Calculated properties

monoclinic SnIrTe (P21/c) | r2SCAN+rVV10 | cell volume V (12 atoms): 270.0 Å³
Pb2GeSn (R-3m) | r2SCAN meta-GGA | cell volume V (hexagonal axes): 847.8 Å³ | number of formula units Z: 6
orthorhombic BaSnAsI (Pmm2) | DFT (PBE) | cell volume V (Z = 1): 203.5 Å³
monoclinic SrAl2GeO6 (C2/m) | r2SCAN meta-GGA | cell volume V: 245.2 Å³ | number of formula units Z: 2 | volume per atom: 12.26 Å³
ScHf3C2Te2 (P3m1) | r2SCAN meta-GGA | cell volume V: 141.3 Å³ | number of atoms in the cell: 8
monoclinic NbTe2 (C2/m) | MACE-MPA-0 (machine-learned potential) | cell volume V (18 atoms): 497.2 Å³ | volume per atom: 27.62 Å³
tetragonal MnNi5Ga4 (P4/mmm) | DFT (PBEsol) | cell volume V (10 atoms): 118.3 Å³
SrSn2Se3 (Immm) | r2SCAN meta-GGA | cell volume V: 344.8 Å³ | number of formula units Z: 2
rhombohedral BaSrRhGe (R3m) | DFT (PBEsol) | cell volume V (hexagonal axes): 407.0 Å³ | number of atoms in the cell: 12
Cr4MoW3N8 (P-3m1) | DFT (PBE) (remark: doubtful) | cell volume V: 147.4 Å³ | number of atoms in the cell: 16
cubic Re6AlGe (Pm-3) | HISS | cell volume V: 114.4 Å³ | number of formula units Z: 1 | volume per atom: 14.30 Å³
MgEu2Ga2 (P4/mbm) | PBE+U | cell volume V: 280.2 Å³ | number of atoms in the cell: 10 | volume per atom: 28.02 Å³
rhombohedral CaMgSe2 (R-3m) | r2SCAN+rVV10 | cell volume V (hexagonal axes, Z = 3): 275.4 Å³
cubic KNbWO6 (F-43m) | r2SCAN+U | cell volume V (Z = 4): 475.2 Å³
rhombohedral Dy3CrO6 (R-3) | r2SCAN meta-GGA | cell volume V (hexagonal axes, Z = 6): 802.2 Å³ | volume per atom: 13.37 Å³
MnRe2FeB4 (Pm) | PET-OMat-S (machine-learned potential) | cell volume V (Z = 1): 73.95 Å³
hexagonal CsY2TlS4 (P-6m2) | DFT (PBEsol) | cell volume V: 211.4 Å³ | number of atoms in the cell: 8 | volume per atom: 26.43 Å³
orthorhombic ScGaO3 (Pnma) | MACE-MPA-0 (machine-learned potential) | cell volume V (20 atoms): 207.1 Å³
trigonal SrAl2Si2 (P-3m1) | PW91 | cell volume V (5 atoms): 113.8 Å³
triclinic LiBaP3O9·3H2O (P-1) | r2SCAN0 | cell volume V (Z = 2): 529.9 Å³
hexagonal Fe3Si (triiron silicide) (P63/mmc) | DFT (PBEsol) | cell volume V (8 atoms): 85.94 Å³
monoclinic CdMgZn2S3Se (Cm) | DFT (PBEsol) | cell volume V: 354.3 Å³ | number of formula units Z: 2
trigonal Pb2Ge5Si5 (P3m1) | DFT (PBEsol) | cell volume V: 289.3 Å³ | number of atoms in the cell: 12
tetragonal Ta3In (P4/mmm) | optB88-vdW | cell volume V: 75.89 Å³ | number of formula units Z: 1